r2SCAN gives YWN3 [R3c] an energy of the nonpolar reference structure relative to the polar phase of 57.8 meV per atom.